Within r²SCAN+rVV10 and r²SCAN, MgGa2Te3Se in P1 is found to have a wavenumber of the most intense Raman band of 110 cm^-1, an integrated intensity of the strongest Raman line as a percentage of the total of 30, a Raman efficiency (strongest line) of 3700 ×10⁻⁹ per cm per sr, a spectrally integrated Raman efficiency (all bands) of 13000 ×10⁻⁹ per cm per sr and an orientationally averaged clamped-ion permittivity of 7.33.

La2In2O2Se3S in Pmc21 was studied in HISS (remark: without LO-TO splitting), where its highest phonon wavenumber at q = 0 (without LO–TO splitting) equals 597 cm^-1.

Within r²SCAN + spin-orbit coupling, Ca₂GeSe₃ in Immm, no. 71 is found to have a thermoelectric power of the undoped crystal at 900 K of -388 uV/K.

Within r²SCAN+rVV10 with HSE06 band edges, a chlorine self-interstitial (Clᵢ) in PrErH₂Cl₄ in P-6m2, no. 187 (in equilibrium with the competing phases the host would decompose into) is found to have a formation energy (charge +1, Fermi level at VBM) of 1.11 eV and a formation energy (charge -1, Fermi level at VBM) of 6.18 eV.

Ag₂CdGeS₄ in I-4, no. 82 was studied in PBEsol, where its average volume per atom equals 22.3 A^3/atom.

Within r²SCAN+rVV10 with HSE06 band edges, zinc chromite (110) on top of germanium(110), fit 2 is found to have a valence band step from Ge to ZnCr₂O₄ of -2.10 eV and a conduction band step from Ge to ZnCr₂O₄ of 1.48 eV.

Within PBE0, of the electrons alone, at long wavelengths, calcite-type aluminum orthoborate is found to have a refractive index n of 1.733 and a Δn of 0.073.

Within r2SCAN, Zr₄NbAu₃ in P4/mmm, no. 123 is found to have a Bader volume averaged over Zr sites of 15.5 Å³, a Bader volume averaged over Nb sites of 21.9 Å³ and a Bader volume averaged over Au sites of 25.4 Å³.

Within MS2, spodumene (LiAlSi₂O₆) is found to have a calculated band gap of 6.11 eV.

Within HSE06, interstitial As in BiAsO4 in P21/c is found to have an E(5+/3+) - E_VBM of 1.68 eV, an E_CBM - E(5+/3+) of 3.14 eV, an E(3+/1+) - E_VBM of 3.04 eV, an E_CBM - E(3+/1+) of 1.78 eV, an E(1+/0) - E_VBM of 3.12 eV and a donor ionization energy (1+/0) of 1.70 eV.

SiC₂N₄(111) grown on boron suboxide (0001) was studied in r²SCAN+rVV10, where its closest atomic contact across the interface equals 1.42 Å.

Within r2SCAN, Nb₂Ni₂Sn in Cmmm, no. 65 is found to have an average Bader charge of Nb of 0.94 e, an average Bader charge of Ni of -0.71 e and an average Bader charge of Sn of -0.46 e.

Within r2SCAN, La₃N₂Br in P6₃/mmc, no. 194 is found to have a La 5d partial density of states at the Fermi level per eV per La atom of 0.61, a La 4f partial density of states at the Fermi level per eV per La atom of 0.13, a N 2p partial density of states at the Fermi level per eV per N atom of 0.052 and a Br 4p partial density of states at the Fermi level per eV per Br atom of 0.024.

A nanosheet of TaPtTe₅ in Cmcm, no. 63 (2 ML) was studied in LDA, where its DOS near E_F (about ±0.2 eV) equals 0.265 states/eV per atom.

four-layer hexagonal barium ruthenate was studied in r2SCAN, where its crystallographic density D_x equals 6.97 g/cm^3.

KLiCu₂Se₂ in P-3m1, no. 164 was studied in r2SCAN, where its ΔH_f equals -0.77 eV/atom.